When LaNiPdGa (R3m) is calculated with DFT (r2SCAN), the states at the Fermi level is 0.63 per eV per atom. When LaNi$_4$Sc (F$\bar{4}$3m, cubic) is calculated with DFT (r2SCAN), the states at the Fermi level is 0.38 per eV per atom. When Ni7Cu4Zn (P-1) is calculated with DFT (r2SCAN), the states at the Fermi level is 0.93 per eV per atom. We ran DFT (r2SCAN) on Ag$_5$Au (P$\bar{6}$2m, hexagonal) and found that its states at the Fermi level is 0.27 per eV per atom. When CrNi2Rh (Pmm2) is calculated with DFT (r2SCAN), the states at the Fermi level is 0.98 per eV per atom. When CaGeIn (C2/m, monoclinic) is calculated with DFT (r2SCAN), the states at the Fermi level is 0.23 per eV per atom. When As$_2$Ti$_3$ (Pnma, orthorhombic) is calculated with DFT (r2SCAN), the states at the Fermi level is 0.48 per eV per atom. When NiPdPt (Cmcm, orthorhombic) is calculated with DFT (r2SCAN), the states at the Fermi level is 0.79 per eV per atom. We ran DFT (r2SCAN) on HfPd$_4$ScSi$_2$ (Amm2, orthorhombic) and found that its states at the Fermi level is 0.39 per eV per atom. We ran DFT (r2SCAN) on Ta2VPd9 (P4/mmm) and found that its states at the Fermi level is 0.22 per eV per atom. We ran DFT (r2SCAN) on Al$_5$Ba$_2$Cu$_5$ (Amm2, orthorhombic) and found that its states at the Fermi level is 0.31 per eV per atom. When CaLaC4 (C2/m) is calculated with DFT (r2SCAN), the states at the Fermi level is 0.18 per eV per atom. We ran DFT (r2SCAN) on GeIr$_2$Mg$_2$ (P4/mbm, tetragonal) and found that its states at the Fermi level is 0.53 per eV per atom. When AsPd (P6$_3$/mmc, hexagonal) is calculated with DFT (r2SCAN), the states at the Fermi level is 0.43 per eV per atom. When Y5RuIr2 (Pbam) is calculated with DFT (r2SCAN), the states at the Fermi level is 0.59 per eV per atom. When AuLa$_4$Pd$_{12}$ (Im$\bar{3}$m, cubic) is calculated with DFT (r2SCAN), the states at the Fermi level is 0.25 per eV per atom. We ran r²SCAN+U on Fe$_4$La$_5$NiO$_{15}$ (C2/m, monoclinic) and found that its states at the Fermi level is 0.032 per eV per atom. We ran DFT (r2SCAN) on Ti2MoPt (P4/mmm) and found that its states at the Fermi level is 0.52 per eV per atom. We ran DFT (r2SCAN) on As$_2$CaFeNi (I$\bar{4}$m2, tetragonal) and found that its states at the Fermi level is 0.39 per eV per atom. When Ca$_3$Ga$_3$Ge$_2$Pt (P$\bar{6}$2m, hexagonal) is calculated with DFT (r2SCAN), the states at the Fermi level is 0.26 per eV per atom. When Mg$_5$MoRh$_6$ (Immm, orthorhombic) is calculated with DFT (r2SCAN), the states at the Fermi level is 0.37 per eV per atom. We ran DFT (r2SCAN) on B$_6$FeSc$_2$ (Pbam, orthorhombic) and found that its states at the Fermi level is 0.17 per eV per atom. We ran DFT (r2SCAN) on Ga$_5$IrRu$_4$ (P4/mmm, tetragonal) and found that its states at the Fermi level is 0.69 per eV per atom. We ran DFT (r2SCAN) on Ba$_2$PtSr$_6$ (Fm$\bar{3}$m, cubic) and found that its states at the Fermi level is 0.70 per eV per atom. When C$_2$IrLa (Cc, monoclinic) is calculated with DFT (r2SCAN), the states at the Fermi level is 0.15 per eV per atom. When Mg$_2$Pd$_5$Pt (Pbam, orthorhombic) is calculated with DFT (r2SCAN), the states at the Fermi level is 0.88 per eV per atom. We ran DFT (r2SCAN) on B$_2$HoRh$_3$ (P6/mmm, hexagonal) and found that its states at the Fermi level is 0.35 per eV per atom. We ran DFT (r2SCAN) on Ni$_2$SnSr (Pmma, orthorhombic) and found that its states at the Fermi level is 0.78 per eV per atom. When Co$_5$RhTi$_6$ (Immm, orthorhombic) is calculated with DFT (r2SCAN), the states at the Fermi level is 0.64 per eV per atom. We ran DFT (r2SCAN) on Y2IrSi3 (P63/mmc) and found that its states at the Fermi level is 0.24 per eV per atom. When BaCuGaIr (R3m, rhombohedral) is calculated with DFT (r2SCAN), the states at the Fermi level is 0.54 per eV per atom. We ran DFT (r2SCAN) on CaGe$_2$PdPt (P4/nmm, tetragonal) and found that its states at the Fermi level is 0.43 per eV per atom.